- PdNiGeSi [Pmn21]: DFT (PBE) volume of the unit cell 115.8 Å³, number of atoms in the cell 8, volume per atom 14.47 Å³
- InY2Ag [P4/mmm]: DFT (PBEsol) unit cell volume (Z = 1) 97.12 Å³
- ScGaInAlN4 [Pm]: PET-OMat-S (machine-learned potential) unit cell volume 105.0 Å³, number of atoms in the cell 8
- BaBi3 [C2/m]: r²SCAN+rVV10 unit cell volume (16 atoms) 595.8 Å³, volume per atom 37.24 Å³
- K16Na2Ni9O18 [I4/mmm]: r²SCAN+U cell volume 1713 Å³, number of formula units Z 2, volume per atom 19.03 Å³
- CaInI<sub>3</sub> (calcium indium iodide) [Cmcm, #63]: rVV10 cell volume 788.4 Å³, number of atoms in the cell 20
- sapphire (aluminum oxide): r²SCAN+rVV10 volume of the conventional unit cell (hexagonal axes) 253.2 Å³, number of atoms in the cell 30, volume per atom 8.440 Å³
- LaTaN2O [Fmmm]: optB88-vdW cell volume V 534.2 Å³, number of atoms in the cell 40, volume per atom 13.35 Å³
- Ba<sub>2</sub>PdAgC (barium palladium silver carbide) [P4/mmm, #123]: DFT (r2SCAN) unit cell volume 135.7 Å³, number of atoms in the cell 5, volume per atom 27.15 Å³
- Li<sub>6</sub>BN<sub>3</sub> [Pmmm, #47]: DFT (r2SCAN) unit cell volume (Z = 1) 105.1 Å³
- ZrSiO<sub>4</sub> (zirconium silicate) [P2, #3]: DFT (r2SCAN) unit-cell volume (Z = 3) 280.2 Å³
- BaGd2Te3 [C2/m]: DFT (r2SCAN) volume of the unit cell 407.5 Å³, number of formula units Z 2
- Ca<sub>2</sub>Ga<sub>2</sub>O<sub>5</sub> (calcium gallium oxide) [Pbca, #61]: hybrid DFT (HSE06) unit cell volume (Z = 8) 921.6 Å³
- orthorhombic europium(III) fluoride: r²SCANh unit cell volume 202.6 Å³, number of formula units Z 4
- trigonal Te [P3121]: OFR2 unit cell volume 99.21 Å³, number of atoms in the cell 3, volume per atom 33.07 Å³
- Pb<sub>3</sub>MoO<sub>6</sub> (lead molybdenum oxide) [P2<sub>1</sub>/m, #11]: hybrid DFT (HSE06) cell volume (Z = 2) 377.0 Å³
- InYSc<sub>2</sub>N<sub>4</sub> (indium yttrium scandium nitride) [Pmm2, #25]: DFT (PBE) unit cell volume (8 atoms) 119.1 Å³
- ordered ZnSe<sub>0.5</sub>Te<sub>0.5</sub> [R3m, #160]: DFT (r2SCAN) cell volume V (hexagonal axes, 12 atoms) 304.5 Å³
- GeSiO<sub>4</sub> [I4<sub>1</sub>md, #109]: MACE-MPA-0+D3(BJ) (machine-learned potential) cell volume 209.5 Å³, number of formula units Z 4
- Mg<sub>3</sub>Pd<sub>2</sub>Si (magnesium palladium silicide) [C2/m, #12]: DFT (r2SCAN) cell volume 211.1 Å³, number of atoms in the cell 12
- Zr<sub>6</sub>Al<sub>2</sub>PN [C2/m, #12]: DFT (PBEsol) unit-cell volume (Z = 2) 370.8 Å³
- FeNiB (iron nickel boride) [Ima2, #46]: PET-OMat-S (machine-learned potential) unit cell volume (12 atoms) 107.0 Å³
- ordered MgGe<sub>0.5</sub>Si<sub>0.5</sub>N<sub>2</sub> [Pmn2<sub>1</sub>, #31]: hybrid DFT (HSE06) unit cell volume (16 atoms) 177.3 Å³
- ordered Al<sub>2</sub>Mg<sub>0.5</sub>Zn<sub>0.5</sub>O<sub>4</sub> [F-43m, #216]: rigid-ion Morse (force field) volume of the unit cell (56 atoms) 523.9 Å³